{"compound": "Li4WO5", "space_group": "P-1", "system": "H_i defect", "method": "r2SCAN with HSE06 band edges", "remark": "further charges may be stable", "unpaired electrons (charge +1)": 0.00, "unpaired electrons (charge 0)": 1}
{"compound": "Y2Mo3O12 (yttrium molybdate)", "space_group": "P-421m", "system": "Zr_Y defect", "method": "r2SCAN with HSE06 band edges", "remark": "further charges may be stable", "unpaired electrons (charge +1)": 0.00, "unpaired electrons (charge 0)": 1}
{"compound": "chalcopyrite copper gallium sulfide", "system": "Ga_S defect", "method": "r2SCAN with HSE06 band edges", "unpaired electrons (charge +1)": 0.00, "unpaired electrons (charge 0)": 1, "unpaired electrons (charge -1)": 0.00}
{"compound": "fluorite ceria", "system": "Vac_Ce defect", "method": "r2SCAN with HSE06 band edges", "unpaired electrons (charge -4)": 0.00}
{"compound": "Ba2SrSeO6", "space_group": "Fm-3m", "system": "O_i defect", "method": "r2SCAN with HSE06 band edges", "remark": "further charges may be stable", "unpaired electrons (charge 0)": 0.00, "unpaired electrons (charge -1)": 1, "unpaired electrons (charge -2)": 0.00}
{"compound": "Mg2SnSiAs4", "space_group": "I-4", "system": "O_As defect", "method": "r2SCAN+rVV10 with HSE06 band edges", "unpaired electrons (charge +1)": 0.00, "unpaired electrons (charge 0)": 1, "unpaired electrons (charge -1)": 0.00}
{"compound": "K2Mg2AsP", "space_group": "P4mm", "system": "As vacancy", "method": "r2SCAN+rVV10 with HSE06 band edges", "unpaired electrons (charge +2)": 1, "unpaired electrons (charge +1)": 0.00, "unpaired electrons (charge 0)": 1}
{"compound": "antifluorite potassium hexachloroplatinate", "system": "Li_i defect", "method": "r2SCAN+rVV10 with HSE06 band edges", "remark": "further charges may be stable", "unpaired electrons (charge +1)": 0.00, "unpaired electrons (charge 0)": 1}
{"compound": "Hf3ZrO8", "space_group": "P1", "system": "Vac_Hf defect, 1a position with (x, y, z) = (0, 0.5, 0.44)", "method": "r2SCAN with HSE06 band edges", "unpaired electrons (charge +2)": 0.00, "unpaired electrons (charge +1)": 1, "unpaired electrons (charge 0)": 0.00, "unpaired electrons (charge -1)": 1, "unpaired electrons (charge -2)": 0.00, "unpaired electrons (charge -4)": 0.00}
{"compound": "La2ScAlO6", "space_group": "P21/c", "system": "Al on Sc's site", "method": "r2SCAN with HSE06 band edges", "unpaired electrons (charge +2)": 0.00, "unpaired electrons (charge +1)": 1, "unpaired electrons (charge 0)": 0.00}
{"compound": "Ca9CdO10", "space_group": "C2/m", "system": "Vac_Cd defect", "method": "r2SCAN with HSE06 band edges", "remark": "further charges may be stable", "unpaired electrons (charge -1)": 1, "unpaired electrons (charge -2)": 0.00}
{"compound": "ZnBe2S3", "space_group": "Fdd2", "system": "Cr_Zn defect", "method": "r2SCAN with HSE06 band edges", "unpaired electrons (charge +2)": 2, "unpaired electrons (charge +1)": 3, "unpaired electrons (charge 0)": 4, "unpaired electrons (charge -1)": 5}